DFT results

the UP2S7(111) surface (space group Fddd, no. 70) (top layer half a plane of S, then half a plane of S and S, from the bulk band edges) was studied in r2SCAN+rVV10, where its E_vac − E_VBM equals 6.12 eV.